According to HISS, monoclinic Ga$_2$Se$_3$ (space group C2/m) has a calculated lowest direct bandgap of 2.354 eV and a hole effective mass (harmonic mean over directions) of 0.543 mₑ. Experiment gives Ga2Se3 (α, sphalerite, F-43m) a smallest direct gap of 2.1 eV.
According to r²SCAN, orthorhombic ordered Hg$_{0.25}$Zn$_{0.75}$O (space group Pmn2$_1$) (absolute temperature 300 K) has a κ$_{lat}$ of 4.6 W/mK, a monoisotopic lattice thermal conductivity of 4.7 W/mK, a κ$_{ph}$ with boundary scattering for 100 nm grains of 3.2 W/mK, a lattice thermal diffusivity of 1.8 mm²/s, a heat capacity at constant volume (C$_v$) of 2.63 MJ/(m³ K) and a heat-capacity-weighted anharmonic phonon linewidth as a percentage of frequency of 1.9.